crystal & space group & functional & remark & result \\
\hline
tetragonal ordered Cd$_{0.75}$Hg$_{0.25}$TlCl & I-42m, no. 121 & PET-OMat-S (machine-learned potential) & - & maximum phonon frequency at Γ (simulation cell) 99.47 cm-1; ΔE$_{mix}$ vs. P4/nmm HgTlCl and P4/nmm CdTlCl -1.549 meV per atom \\
orthorhombic zinc telluride (ZnTe) & Pnma, no. 62 & PBEsol & doubtful: the cell may not be fully relaxed & maximum phonon frequency at Γ (simulation cell) 210.8 cm-1 \\
orthorhombic ordered Ba$_{0.5}$Sr$_{3.5}$PbTe$_5$ & Amm2, no. 38 & PET-MAD-S 1.6 (machine-learned potential) & - & maximum phonon frequency at Γ (simulation cell) 142.1 cm-1; ΔE$_{mix}$ vs. I4/mmm Sr$_4$PbTe$_5$ and I4/mmm Ba$_4$PbTe$_5$ 6.037 meV per atom \\
orthorhombic PdK$_2$ClBr$_3$ & Amm2, no. 38 & HSE06 & - & maximum phonon frequency at Γ (simulation cell) 300.6 cm-1 \\
orthorhombic CaKI$_2$Br & Cmcm, no. 63 & HSE06 & - & maximum phonon frequency at Γ (simulation cell) 195.5 cm-1; ΔE$_{mix}$ vs. Cmcm KCaBr$_3$ and Cmcm KCaI$_3$ -3.418 meV per atom \\
K2ScInCl6 & R-3 & r²SCAN & - & maximum phonon frequency at Γ (simulation cell) 274.9 cm-1 \\
triclinic ordered Ta$_{0.25}$Nb$_{0.75}$NO & P1, no. 1 & r²SCAN & - & maximum phonon frequency at Γ (simulation cell) 819.3 cm-1; ΔE$_{mix}$ vs. P21/c TaNO and P21/c NbNO 0.013 meV per atom \\